Computed values

r²SCAN+U predicts that RbSr2PuO5 in Immm has an average volume per atom of 17.8 A^3/atom.
DFT (r2SCAN) gives monoclinic SrMg3Zn in P21/m, #11 an interband contribution to ε_2 at 0.5 eV of 106, an interband contribution to ε_2 at 0.75 eV of 73, an interband contribution to ε_2 at 1 eV of 49, an interband contribution to ε_2 at 1.25 eV of 32, an interband contribution to ε_2 at 1.5 eV of 27 and an interband contribution to ε_2 at 2 eV of 15.
r²SCAN+rVV10 predicts that tetragonal ordered Ta2Se0.5S0.5 in P4mm, #99 has an unscreened Drude plasma energy of 2.68 eV, a minimum Drude plasma frequency over polarization directions of 2.03 eV, a position of the lowest plasmon resonance of 22.22 eV, a −ε′/ε″ (633 nm) of 0.23, a solar energy absorption of an opaque layer of 43 % and a visible transmittance T_vis at a film thickness of 10 nm of 31 %.
r²SCAN+rVV10 gives amorphous La53Al29Sr18 oxynitride with 16% N (remark: a learned potential made the glass) a high-frequency dielectric constant ε_∞ of 4.04 and a static dielectric constant κ of 19.4.